DFT results

| formula | symmetry | theory | remark | result |
|---|---|---|---|---|
| Sc8CoAg2 | C2/m | DFT (r2SCAN) | - | bulk modulus 69 GPa |
| orthorhombic Sr2Au2Sn | Immm, No. 71 | DFT (r2SCAN) | - | plasma frequency 3.65 eV; rms Fermi velocity 7.40 ×10⁵ m/s; resistivity times mean free path 29.5 ×10⁻¹⁶ Ω m²; lowest plasma frequency 1.88 eV; highest plasma frequency 4.50 eV; resistivity times mean free path along best axis 22.7 ×10⁻¹⁶ Ω m² |
| monoclinic Na5EuTaP4 | Cc, No. 9 | DFT (r2SCAN) | - | electron mass (at 9° from [101]) 0.46 m_e; electron mass (along b) 1.3 m_e; electron mass (at 5° from [10−1]) 1.6 m_e |
| monoclinic Ag5BiF8 | C2/m, No. 12 | DFT (PBEsol) | - | shear modulus (Hill average) 5.75 GPa; Young's modulus (Hill average) 16.33 GPa; Poisson's ratio (Hill average) 0.421; longitudinal speed of sound in a polycrystal 2.515 km/s; transverse speed of sound in a polycrystal 0.930 km/s |
| rhombohedral YMgAu4Ga2 | R-3m, No. 166 | DFT (r2SCAN) | - | wavelength (dip in reflectance) 450 nm; reflectance (dip in reflectance) 54 % |
| Zn2SiGeSe6 | R3 | TASK | - | calculated band gap 1.1 eV |
| orthorhombic Ca2ScGaTe5 | Cmc2_1, No. 36 | r2SCAN+rVV10 shifted to the HSE06 gap | - | calculated onset above band gap 0.12 eV; onset of direct absorption at 10 per μm 2.49 eV; direct absorption at 589 nm 7.0 per μm; efficiency of an ideal solar cell 0.5 μm thick by direct absorption 28.4 % |
| In2AlN2As | P3m1 | PET-OMAD-S (machine-learned potential) | - | bulk modulus 99 GPa |
| cubic ScTiCoNi | F-43m, No. 216 | DFT (r2SCAN) | - | states at the Fermi level per eV per atom of its element (Sc 3d) 0.55; states at the Fermi level per eV per atom of its element (Ti 3d) 1.22; states at the Fermi level per eV per atom of its element (Co 3d) 0.45; states at the Fermi level per eV per atom of its element (Ni 3d) 1.08 |
| triclinic C11H12Cl2 | P-1, No. 2 | r2SCAN+rVV10 | - | hole mass (at 13° from [1−1−1]) 1.5 m_e; hole mass (at 9° from [11−1]) 3.4 m_e; hole mass (at 24° from a) 26 m_e |
| Rb2TaI2Br4 | Fmmm | r2SCAN+rVV10 shifted to the HSE06 gap | - | refractive index at 589 nm (along a) 2.15; refractive index at 589 nm (along b) 2.05; refractive index at 589 nm (along c) 2.17 |
| monoclinic BaPbSiS4 | P2_1/m, No. 11 | hybrid DFT (HSE06) | - | calculated band gap 3.4 eV |
| trigonal In2BNAs2 | P3m1, No. 156 | DFT-LDA | without LO-TO splitting | highest zone-center phonon frequency 979 cm⁻¹ |
| triclinic C28H37N3O9 | P1, No. 1 | r2SCAN+rVV10 | - | electron density of states mass 8.1 m_e; effective density of conduction states at 300 K 5.8e+20 per cm³; distance to the next conduction band 0.36 eV; hole mass 48 m_e; hole density of states mass 14 m_e; effective density of valence states at 300 K 1.4e+21 per cm³ |
| tetragonal B3As2P | I-4m2, No. 119 | hybrid DFT (HSE06) | - | net magnetic moment 0.0 μB per atom |
| tetragonal BiCmV2O8 | I-4m2, No. 119 | DFT (r2SCAN) | - | mean Bader charge (Bi) 2.16 e; mean Bader charge (Cm) 2.24 e; mean Bader charge (V) 2.26 e; mean Bader charge (O) -1.11 e |